DFT results

monoclinic In$_2$TeS$_4$ (space group C2/m) | r2SCAN+D4 | unit cell volume (Z = 2) 367.7 Å³ | volume per atom 26.27 Å³
theta-aluminum(III) oxide | PBEsol | unit cell volume (20 atoms) 190.6 Å³
rhombohedral Al$_3$BaBr$_{12}$ (space group R3c) | r2SCAN+rVV10 | unit cell volume (hexagonal axes) 3845 Å³ | number of formula units Z 6 | volume per atom 40.05 Å³
double perovskite barium manganese tungstate | PBEsol | unit cell volume (40 atoms) 546.0 Å³
cubic trinickel aluminide (Ni$_3$Al) (space group Fm-3m) | SevenNet-0 (machine-learned potential) | unit cell volume 182.1 Å³ | number of formula units Z 4 | volume per atom 11.38 Å³
tetragonal palladium (Pd) (space group I4/mmm) | GFN1-xTB (tight binding) | unit cell volume (2 atoms) 31.63 Å³ | volume per atom 15.82 Å³
tetragonal ZrHfPb$_2$O$_6$ (space group P4/mmm) | MACE-MPA-0 (machine-learned potential) | unit cell volume (10 atoms) 146.4 Å³
orthorhombic AlSnF$_5$ (space group Immm) | MACE-MPA-0 (machine-learned potential) | unit cell volume 218.6 Å³ | number of atoms in the cell 14 | volume per atom 15.62 Å³
rhombohedral SnCl$_3$ (space group R-3) | r²SCAN | unit cell volume (hexagonal axes, 24 atoms) 665.0 Å³
orthorhombic AlRuLa$_3$ (space group Fmmm) | r²SCAN | unit cell volume (Z = 8) 1084 Å³
IrPd5As (space group P4/mmm) | SevenNet-0 (machine-learned potential) | unit cell volume (7 atoms) 111.7 Å³ | volume per atom 15.96 Å³
monoclinic C$_{16}$H$_{20}$O$_3$S (space group Cc) | r2SCAN+rVV10 | unit cell volume 1445 Å³ | number of atoms in the cell 160 | volume per atom 9.030 Å³
rhombohedral manganese bismuth telluride (Bi$_2$MnTe$_4$) (space group R-3m) | r2SCANh | unit cell volume (hexagonal axes, 21 atoms) 695.1 Å³
CsMoSe2 (space group Immm) | r²SCAN | unit cell volume 1146 Å³ | number of formula units Z 8
rhombohedral MoY$_6$O$_{12}$ (space group R-3) | PET-MAD-S 1.6 (machine-learned potential) | unit cell volume (hexagonal axes) 768.7 Å³ | number of formula units Z 3
tetragonal CdLi$_2$GeTe$_4$ (space group I-42m) | HSE06 | unit cell volume 497.4 Å³ | number of atoms in the cell 16